First-principles data

Fe2Sr2Si2C [C2/m] by r2SCAN meta-GGA => field gradient Vzz (Si) 4.03 ×10²¹ V/m², field gradient's asymmetry (Si) 0.69, field gradient Vzz (C) -3.34 ×10²¹ V/m², field gradient's asymmetry (C) 0.01
Ga2Sr5As [I4/mcm] by r2SCAN meta-GGA => field gradient Vzz (Ga) -4.47 ×10²¹ V/m², field gradient's asymmetry (Ga) 0.84, quadrupole coupling size (Ga) 18.5 MHz, highest NQR line (Ga) 10.3 MHz, field gradient Vzz (As) 2.47 ×10²¹ V/m², field gradient's asymmetry (As) 0.00
C10H8Br2CuI2N2 [C2/c] by r2SCAN+rVV10 => field gradient Vzz (Br) 28.0 ×10²¹ V/m², field gradient's asymmetry (Br) 0.05, quadrupole coupling size (Br) 209 MHz, highest NQR line (Br) 105 MHz
Ca2ZnO3 [Cmc21] by r2SCAN meta-GGA => field gradient Vzz (Ca) -1.56 ×10²¹ V/m², field gradient's asymmetry (Ca) 0.59, quadrupole coupling size (Ca) 1.54 MHz, highest NQR line (Ca) 0.318 MHz, field gradient Vzz (Zn) 3.41 ×10²¹ V/m², field gradient's asymmetry (Zn) 0.99